Simulation summary

CaAu5 (F-43m) | DFT (r2SCAN) | root mean square Fermi speed: 0.79 ×10⁶ m/s | coupling weighted logarithmic mean phonon energy: 4.7 meV | coupling weighted root mean square phonon energy: 6.8 meV | lambda times mean square phonon energy: 24 meV² | phonon energy below which half of lambda lies: 4.1 meV | highest phonon energy: 27 meV